Computed values

## Pm-3m MgAg(110) on P63/mmc AgCoO2(10-14)
r²SCAN+rVV10 with HSE06 band edges results
remark: this method failed a lab check: a barrier's change between two metals on one substrate
electron injection barrier: 1.10 eV
hole injection barrier: 1.70 eV

## Ti₂Ba₅N₆ (P1̄), absolute temperature 600 K
DFT-r2SCAN results
intragrain lattice thermal conductivity along a for a grain size of 100 nm: 0.73 W/m-K
lattice thermal conductivity along the b axis within a single 100 nm grain: 0.89 W/m-K
c-axis lattice thermal conductivity of a single 100 nm grain: 0.91 W/m-K

## NiPd₂Co (R3m), (112̄0)-oriented surface, slab thickness = 4.0 Å
DFT (LDA) results
magnetization M: 0.85 μB per atom

## ZnLa₃ (P4/mmm)
DFT-r2SCAN results
plasma energy: 3.44 eV
Fermi velocity v_F (rms): 4.39 ×10⁵ m/s
ρλ: 19.4 ×10⁻¹⁶ Ω m²
lowest Drude plasma frequency: 1.71 eV
max. plasma freq.: 4.04 eV
ρ_0λ along the best axis: 14.2 ×10⁻¹⁶ Ω m²

## LiKTe (P4/nmm)
r²SCAN+rVV10 results
energy separation between the two highest valence bands: 0.00 eV

## Ga₂In₂IrCa (Pmma)
DFT-r2SCAN results
principal EFG component V_zz at the Ca site: 1.97 ×10²¹ V/m²
EFG asymmetry parameter η at the Ca site: 0.89
magnitude of e²qQ/h at the Ca site: 1.94 MHz
highest-frequency Ca NQR line: 0.381 MHz
principal EFG component V_zz at the In site: 8.02 ×10²¹ V/m²
EFG asymmetry parameter η at the In site: 0.02

## Al₂FeSc (Cmcm), ↑↓↑↓ spin stacking of (100) planes
DFT-r2SCAN results
mean density of states in a window of roughly ±0.4 eV centred on E_F: 0.625 states/eV per atom
maximum local spin moment: 1.830 Bohr magnetons

## F-43m BeS(110) on Fm-3m LiCl(100)
r²SCAN+rVV10 with HSE06 band edges results
valence-band edge of BeS above that of LiCl: 1.34 eV
conduction-band edge of BeS above that of LiCl: -2.47 eV

## MoWS₄ (Cmm2)
r²SCAN+rVV10 results
principal EFG component V_zz at the W site: -18.9 ×10²¹ V/m²
EFG asymmetry parameter η at the W site: 0.03
principal EFG component V_zz at the Mo site: -7.06 ×10²¹ V/m²
EFG asymmetry parameter η at the Mo site: 0.18
magnitude of e²qQ/h at the Mo site: 3.76 MHz
highest-frequency Mo NQR line: 1.12 MHz

## orthorhombic ZnGeN₂
DFT-r2SCAN results
11 component of the elastic stiffness tensor in Voigt notation: 334 GPa
12 component of the elastic stiffness tensor in Voigt notation: 129 GPa
13 component of the elastic stiffness tensor in Voigt notation: 89.4 GPa
22 component of the elastic stiffness tensor in Voigt notation: 325 GPa
23 component of the elastic stiffness tensor in Voigt notation: 97.3 GPa
33 component of the elastic stiffness tensor in Voigt notation: 381 GPa

## Pm3̄m KTaO₃(110) on Amm2 KNbO₃(010)
r²SCAN+rVV10 with HSE06 band edges results
valence-band edge of KTaO₃ above that of KNbO₃: 0.0601 eV
conduction-band edge of KTaO₃ above that of KNbO₃: 0.199 eV

## HfCaO₃ (R3̄)
DFT-HSE06 results
theoretical bandgap energy: 6.67 eV

## Co₂CsS₂ (I4/mmm), (100)-oriented surface, slab thickness = 7.4 Å
DFT-r2SCAN results
magnetization M: 0.65 μB per atom

## IrRh₆Cr₂ (C2/m)
DFT-r2SCAN results
DOS at E_F with SOC: 0.93 per eV per atom
E_coh (SOC): 5.09 eV per atom

## Cu2S (P43212)
r²SCAN with HSE06 band edges results
p-type doping limit above the VBM: -0.18 eV
n-type doping limit (E_CBM − E_F): 0.62 eV

## AlAuTe₂ (Ibam), Alᵢ
DFT-HSE06 results
remark: further charges may be stable
transition level ε(3+/2+) measured from the VBM: 0.08 eV
transition level ε(3+/2+) measured down from the CBM: 1.32 eV
transition level ε(2+/+) measured from the VBM: 0.43 eV
transition level ε(2+/+) measured down from the CBM: 0.98 eV
transition level ε(+/0) measured from the VBM: 1.37 eV
transition level ε(+/0) measured down from the CBM: 0.04 eV

## Zn₁₆Ti (Cmcm)
DFT-r2SCAN results
reflectivity at 450 nm: 72 %
reflectivity at 550 nm: 69 %
reflectivity at 633 nm: 68 %
reflectivity at 650 nm: 68 %

## Mg₁₄CuCaO₁₆ (P4/mmm)
DFT-r2SCAN results
d_NN(Mg–O): 2.00 Å
d_NN(Cu–O): 2.11 Å
d_NN(Ca–O): 2.14 Å

## YGa/β-Ga₂O₃(010) Schottky junction
DFT-r2SCAN results
energy per unit interface area: -1.31 J m-2

## Ta₃NaO₈ (Ibam), Oᵢ, growth conditions giving the lowest defect formation energy
r²SCAN with HSE06 band edges results
E_form (E_F at midgap): 2.60 eV

## HfZr2Fe9 (R-3m)
DFT-r2SCAN results
magnitude of e²qQ/h at the Zr site: 5.83 MHz
highest-frequency Zr NQR line: 1.75 MHz

## Ti₂₇S₅₂ (C2)
r²SCAN+rVV10 results
remark: the magnetic order is undecided
maximum atomic magnetic moment μ_max: 0.32 Bohr magnetons
spontaneous magnetization: 0.01 T
absolute spin polarisation at the Fermi level: 7 %
lowest energy among non-FM spin configurations, referenced to FM: 3 meV per magnetic atom

## Rh2Pd3Pt3 (Pmmm)
DFT-r2SCAN results
DOS at E_F with SOC: 1.35 per eV per atom

## a-Si₂₂.₈O₆₁.₄Ca₁₅.₇
r²SCAN+rVV10 results
remark: a learned potential made the glass; this method failed its lab check; its conductivities tend to be low
k_AF (T = 300 K): 0.836 W/m-K
300 K thermal diffusivity: 0.423 mm²/s